We ran DFT (r2SCAN) on the Sr-Ca-Zn compound Sr2Ca3Zn4 (P2_1/c) and found that its distance to the convex hull is 26 meV/atom, its E_coh is 1.94 eV atom⁻¹, its DOS(E_F) is 0.94 per eV per atom, its Sommerfeld parameter γ from the bare DOS at E_F is 19.80 mJ/(mol K²) and its mass density is 3.40 g/cm³.
We ran DFT (r2SCAN) on the Zr-Ni-In compound ZrNi12In3 (P4/mmm) and found that its distance to the convex hull is 58 meV/atom, its E_coh is 4.44 eV atom⁻¹, its DOS(E_F) is 0.70 per eV per atom, its Sommerfeld parameter γ from the bare DOS at E_F is 26.2 mJ/(mol K²) and its mass density is 9.33 g/cm³.
When the Li-Ni compound LiNi5 (P-62m) is calculated with PBEsol+DMFT, the electronic specific heat coefficient is 91.26 mJ/(mol K²).
When the Rh-Pd-Ga compound RhPd14Ga (Amm2) is calculated with DFT (r2SCAN), the distance to the convex hull is 41 meV/atom, the E_coh is 4.20 eV atom⁻¹, the DOS(E_F) is 1.15 per eV per atom, the Sommerfeld parameter γ from the bare DOS at E_F is 43.5 mJ/(mol K²) and the mass density is 11.63 g/cm³.
When NiPS (Pca21) is calculated with PBEsol+DMFT, the electronic specific heat coefficient is 6.522 mJ/(mol K²).
We ran DFT (r2SCAN) on the Sr-Pd-Ga compound Sr3Pd3Ga (C2/m) and found that its distance to the convex hull is 30 meV/atom, its E_coh is 3.58 eV atom⁻¹, its DOS(E_F) is 0.42 per eV per atom, its Sommerfeld parameter γ from the bare DOS at E_F is 7.00 mJ/(mol K²) and its mass density is 6.04 g/cm³.
When the bismuth manganese tin oxide Bi2MnSnO6 (R3) is calculated with r²SCAN+U, the vibrational entropy S_vib at T = 50 K is 27 J/(mol K), the vibrational entropy S_vib at T = 100 K is 77 J/(mol K), the vibrational entropy S_vib at T = 200 K is 173 J/(mol K), the vibrational entropy S_vib at T = 298 K is 249 J/(mol K), the vibrational entropy S_vib at T = 600 K is 406 J/(mol K) and the vibrational entropy S_vib at T = 1000 K is 530 J/(mol K).
When the barium cobalt platinum nitride Ba2CoPtN (P4/mmm) is calculated with DFT (r2SCAN), the distance to the convex hull is 81 meV/atom, the E_coh is 4.46 eV atom⁻¹, the DOS(E_F) is 0.18 per eV per atom, the Sommerfeld parameter γ from the bare DOS at E_F is 2.15 mJ/(mol K²), the mass density is 7.84 g/cm³ and the formation enthalpy with spin-orbit coupling is -0.576 eV atom⁻¹.
When Nb2Mo3 (R-3m) is calculated with PBEsol+DMFT, the electronic specific heat coefficient is 7.525 mJ/(mol K²). As measured, Nb0.4Mo0.6 (alloy, bcc, Im-3m) has a Sommerfeld coefficient of 1.62 mJ/(mol K²).
When WC-type MoC is calculated with PBEsol+DMFT, the electronic specific heat coefficient is 1.032 mJ/(mol K²). Experiment gives MoC (phase not stated) a Sommerfeld coefficient of 4.4 mJ/(mol K²) (nearly stoichiometric, composition closest to 1:1).
When amorphous Al40Sn40In20 oxide is calculated with r²SCAN+rVV10 (remark: a learned potential made the glass), the vibrational entropy at 300 K is 2.12 k_B per atom and the zero-point vibrational energy is 75.6 meV/atom.
When Rb2Sn3O7 (Pnma) (element: Rb) is calculated with r²SCAN, harmonic, at constant volume, the C_V(298 K) from r2SCAN harmonic phonons is 239 J/(mol K).